Within r²SCAN, AlAsGaSb (space group Pmm2, orthorhombic) (-0.8% equibiaxial strain in (001)) is found to have a distance from antimony to the furthest atom in its first coordination sphere of 2.630 angstrom and an ε<sub>⊥</sub> (normal to the (001) plane) of 0.698 %.

Ir2SbAsSe2 (space group P21) (-0.75% uniaxial strain along [001]) was studied in r²SCAN, where its distance from antimony to the furthest atom in its first coordination sphere equals 2.581 angstrom and its mean strain normal to the load axis equals 0.139 %.